Compound; Space group; Case; Theory; Result; measured
Ca2CuAuN; #11; -; r²SCAN; average interband contribution to Im(ε) in the 800–2500 nm range 7.0; -
beta-Al2TiO5; Cmcm; at 300 K; r²SCAN; "κph ∥ a 12 W/m-K; LTC along the b-axis 13 W/m-K; c-axis lattice thermal conductivity 12 W/m-K"; thermal conductivity = 2 W/(m K) (tialite, ceramic, sintered at 1500 C, density only 2.9-3.0 g/cm3), thermal conductivity = 2 W/(m K) (orthorhombic, ceramic, 293 K)
LaSbO; C2/m; -; r²SCAN; "real part ε1 of the complex permittivity for 633 nm light 3.9; imaginary part of the dielectric constant at a wavelength of 633 nm 4.2"; -
cubic iron(II) disulfide; -; -; BLYP; total magnetic moment per atom 0.00 μB per atom; -
Pt2Au; #139; (100)-oriented surface, t_film = 7.0 Å; EAM (force field); γ_surf 1.19 J/m²; -
BiCrSbO6; #102; -; r²SCAN+U; atomic volume 12.2 Å^3/atom; -
V4Pd5Cu; #83; -; r²SCAN; atomic volume 14.3 Å^3/atom; -
Hg3ZnS2Se2; #35; under uniaxial strain of -1% in the [100] direction; HSE06; theoretical band gap 0.63 eV; -
tetradymite-type Bi2Se2Te; -; (0001) biaxial strain, ε∥ = +1.5%, ε⊥ = 0; r²SCAN+D3(BJ); lowest zone-centre optic mode frequency (negative when imaginary) 40.26 1/cm; -
AuSb4Te7; #164; Bi replacing Sb (site 2 of 2), 1 out of 12; optB88-vdW; mean density of states in a window of roughly ±0.4 eV centred on EF 0.343 states/eV per atom; -
K3Pu(PO4)2; #11; -; HSE06; theoretical smallest valence-to-conduction band separation at the same k-point 3.64 eV; -
La2RuGe3; Fmmm; -; r²SCAN; atomic volume 23.0 Å^3/atom; -
Cu2ZnAsS4; I-42m; -; PBEsol; lowest zone-centre optic mode frequency (negative when imaginary) 77.60 1/cm; -
ScNiBi2; #129; -; PBEsol+DMFT; "largest lasting magnetic moment of any d shell in the paramagnetic regime 0.060 μB; maximum instantaneous local moment of a d shell 0.938 μB; quasiparticle mass enhancement 1.118"; -
junction between Cd0.6875Zn0.3125Se and Mg0.6875Cd0.3125Se, strained to Zn0.25Cd0.75Se (001); -; -; HSE06 + spin-orbit coupling; "conduction-band offset (Mg0.6875Cd0.3125Se minus Cd0.6875Zn0.3125Se) 0.628 eV; valence-band offset (Cd0.6875Zn0.3125Se minus Mg0.6875Cd0.3125Se) 0.517 eV; theoretical energy gap of Cd0.6875Zn0.3125Se 1.56 eV; theoretical energy gap of Mg0.6875Cd0.3125Se 2.70 eV"; -
TaRu7; P-6m2; (10-13) surface; r²SCAN; γ_surf 2.93 J/m²; -
RbAlTe2; #140; -; r²SCAN+rVV10; total magnetic moment per atom 0.00 μB per atom; -
Zn2P4O12·8H2O; #2; -; r²SCAN; "band gap pressure coefficient 32.8 meV/GPa; theoretical band gap volume deformation potential -1.21 eV; theoretical logarithmic volume derivative of the minimum direct bandgap -1.20 eV; bulk modulus B 36.7 GPa"; -
MgSiAsP; #24; Nb replacing Si, in the growth regime where the defect forms most readily; r²SCAN with HSE06 band edges; defect formation energy E^f for a mid-gap Fermi level 2.42 eV; -
C14H20N4S; P21; -; r²SCAN + spin-orbit coupling; "spin-splitting energy ΔE (VB) 14 meV; CB spin splitting 0.00 meV"; -
Lu3Y13O24; #5; -; r²SCAN; "Lu–O nearest-neighbor distance 2.20 Å; Y–O nearest-neighbor distance 2.24 Å"; -
CuFe2(AsO4)2(OH)2; #2; at a temperature of 300 K; r²SCAN+U; "frequency below which phonons contribute 50% of κL in 100 nm grains 74 1/cm; frequency below which phonons contribute 90% of κL in 100 nm grains 222 1/cm"; -
SrWO4 (001) grown on CaO (100); -; -; r²SCAN+rVV10 with HSE06 band edges; "valence-band offset (SrWO4 minus CaO) -2.15 eV; conduction-band offset (SrWO4 minus CaO) -1.51 eV"; -
Ba2IrSi; #160; -; r²SCAN+rVV10; "volume-normalized absorption cross section of a small nanosphere in water (400–700 nm) 27 μm²/μm³; volume-normalized absorption cross section of a small nanosphere in water (700–1350 nm) 8.8 μm²/μm³"; -
NiPtGe2; #11; -; r²SCAN; "germanium 4p occupation number per atom 2.8; occupied Ge 4p band center relative to the Fermi level -4.34 eV"; -
Y8CAs3Te3; #166; -; r²SCAN+rVV10; "principal component of the electric field gradient at the carbon site 0.10 ×10²¹ V/m²; ηQ(C) 0.00; principal component of the electric field gradient at the arsenic site -2.11 ×10²¹ V/m²; ηQ(As) 0.77; As quadrupolar coupling constant CQ (absolute value) 15.8 MHz; highest As NQR frequency 8.67 MHz"; -
Mg(NH3)2Br2; #62; -; HSE06; "electronic contribution to the dielectric constant 2.77; refr. index 1.67; birefringence Δn 0.027; reflectivity below the band gap 0.062; electronic polarizability 12.2 Å³ per formula unit"; -
In3Ga; #44; -; r²SCAN; "imaginary part of the interband dielectric function at 3 eV 3.9; imaginary part of the interband dielectric function at 5 eV 0.95"; -
pyrochlore silver antimonate; -; -; r²SCAN, corrected for spin-orbit coupling; E_f -1.14 eV/atom; -
CdIn2Se4; P-42m; -; PET-OMat-S (machine-learned potential); "arithmetic mean of the Voigt and Reuss shear moduli 14.46 GPa; polycrystalline Young's modulus (Hill) 37.00 GPa; elastic stiffness coefficient c11 40.17 GPa; elastic stiffness coefficient c12 26.69 GPa; elastic stiffness coefficient c13 19.99 GPa; elastic stiffness coefficient c33 39.25 GPa"; -
K2SrCdP2; #26; -; r²SCAN+rVV10; atomic volume 26.5 Å^3/atom; -
Sr3W2O9; #15; at a temperature of 300 K; r²SCAN; "κph ∥ a 2.0 W/m-K; LTC along the b-axis 1.9 W/m-K; c-axis lattice thermal conductivity 1.1 W/m-K"; -